First-principles data

| formula | space group | case | observed | functional | result |
|---|---|---|---|---|---|
| potassium barium tin telluride K2BaSnTe4 | I-42m, no. 121 | temperature: 300 | - | PET-OMAD, anharmonic (SCPH), at 300 K (on a structure that the potential relaxed and DFT didn't) | volume at 300 K by SCPH in a learned potential 36.85 Å³ per atom; vibrational entropy at 300 K by SCPH in a learned potential 398.4 J/(mol K) |
| rubidium vanadium oxide Rb6V11O28 | P1, no. 1 | - | - | a learned potential, harmonic, at constant volume, on a structure that the potential relaxed and DFT didn't | harmonic heat capacity at 298 K by a learned potential 846 J/(mol K) |
| calcite-type cadmium(II) carbonate (CdCO3) | - | - | linear thermal expansion coefficient = 18.98 10⁻⁶/K (calcite type, along c, 298 K), heat capacity = 82.4 J/(mol K) (298 K), standard entropy = 105.4 J/(mol K) (298 K) | DFT (PBEsol) | mean linear thermal expansion coefficient at 300 K 8.244 10⁻⁶/K; mean Grüneisen parameter at 300 K 1.009; heat capacity at constant pressure at 300 K 81.85 J/(mol K); entropy at 298.15 K 98.00 J/(mol K) |
| Cs2Li2ZrTe4 | C2/m | - | - | r2SCAN, harmonic | ratio of the lowest phonon gap's upper edge to its lower (1 if there is no gap) by r2SCAN 1.52; zero-point energy by r2SCAN 24.7 meV per atom; vibrational entropy at 298 K by r2SCAN 392.4 J/(mol K) |
| titanium zinc boride Ti2ZnB2 | Cmmm, no. 65 | temperature: 300 | - | self-consistent phonons (a learned potential corrected by PBEsol, on DFT's structure as the potential relaxed it when warm) | vibrational entropy at 300 K by SCPH in a potential corrected to PBEsol 85.0 J/(mol K); temperature from which it is stable by SCPH in a potential corrected to PBEsol 0.0 K |
| La-Pt-Cu compound LaPtCu | P6_3/mmc, no. 194 | - | - | r2SCAN, harmonic, at constant volume | harmonic heat capacity at 298 K by r2SCAN 72.9 J/(mol K) |
| cubic zinc monosulfide (ZnS) | - | - | linear thermal expansion coefficient = 6.6 10⁻⁶/K (zinc blende, 298 K), Grüneisen parameter = -0.14 (zincblende, low-temperature limit, from thermal expansion), heat capacity = 45.8 J/(mol K) (cubic, 300 K), standard entropy = 58 J/(mol K) (zinc blende, 298 K) | PET-OMAD-S (machine-learned potential) | mean linear thermal expansion coefficient at 300 K 6.286 10⁻⁶/K; mean Grüneisen parameter at 300 K 0.736; heat capacity at constant pressure at 300 K 45.22 J/(mol K); entropy at 298.15 K 58.80 J/(mol K) |
| Hf-Ru-Pd-Sn compound Hf2RuPdSn2 | P-4m2, no. 115 | element: Sn | - | r2SCAN, harmonic | ratio of the lowest phonon gap's upper edge to its lower (1 if there is no gap) by r2SCAN 1; zero-point energy by r2SCAN 23.6 meV per atom; vibrational entropy at 298 K by r2SCAN 236.4 J/(mol K); mean frequency of Sn's vibrations by r2SCAN 133 cm⁻¹; mean force constant of Sn by r2SCAN 133 N/m; root-mean-square displacement of Sn along one axis at 0 K by r2SCAN 0.0349 Å |
| dipotassium monosulfide (K2S) | Fm-3m, no. 225 | - | heat capacity = 74.68 J/(mol K) (298.15 K) | DFT-LDA | mean linear thermal expansion coefficient at 300 K 22.90 10⁻⁶/K; mean Grüneisen parameter at 300 K 1.264; heat capacity at constant pressure at 300 K 73.92 J/(mol K); entropy at 298.15 K 114.09 J/(mol K) |
| Cu-Sn compound Cu3Sn | Pm-3m, no. 221 | - | Cu3Sn (phase not stated): linear thermal expansion coefficient = 18.2 10⁻⁶/K, heat capacity = 101 J/(mol K) (298 K) | PET-OMAD-S (machine-learned potential) | lowest optical phonon at the zone centre (negative if imaginary) 100.3 cm⁻¹; mean linear thermal expansion coefficient at 300 K 24.11 10⁻⁶/K; mean Grüneisen parameter at 300 K 2.825; heat capacity at constant pressure at 300 K 102.28 J/(mol K); entropy at 298.15 K 158.36 J/(mol K) |
| NaCl-type calcium monotelluride (CaTe) | - | - | standard entropy = 80.8 J/(mol K) (B1, 298.15 K) | DFT (PBEsol) | mean linear thermal expansion coefficient at 300 K 15.55 10⁻⁶/K; mean Grüneisen parameter at 300 K 1.475; heat capacity at constant pressure at 300 K 49.22 J/(mol K); entropy at 298.15 K 80.78 J/(mol K) |
| lithium zinc orthophosphate (LiZnPO4) | Pnma, no. 62 | - | - | r2SCAN, harmonic, at constant volume | harmonic heat capacity at 298 K by r2SCAN 119.7 J/(mol K) |
| Er-Au compound ErAu4 | I4/m, no. 87 | - | - | PBEsol, harmonic, at constant volume | harmonic heat capacity at 298 K by PBEsol 122.5 J/(mol K) |
| NaCuO2 | Cmcm | - | - | PBEsol, harmonic | ratio of the lowest phonon gap's upper edge to its lower (1 if there is no gap) by PBEsol 1.32; zero-point energy by PBEsol 61.0 meV per atom; vibrational entropy at 298 K by PBEsol 89.6 J/(mol K) |
| Al2O3 | Cmc21 | - | Al2O3 (corundum, R-3c): standard entropy = 50.82 J/(mol K) (298.15 K) | r2SCAN, harmonic | ratio of the lowest phonon gap's upper edge to its lower (1 if there is no gap) by r2SCAN 1; zero-point energy by r2SCAN 91.6 meV per atom; vibrational entropy at 298 K by r2SCAN 58.0 J/(mol K) |
| yttrium magnesium oxide Y3MgO | Pm-3m, no. 221 | - | - | PET-OMat, quasi-harmonic to first order, at constant pressure, on a structure that the potential relaxed and DFT didn't | heat capacity at constant pressure at 300 K by a learned potential 118.0 J/(mol K) |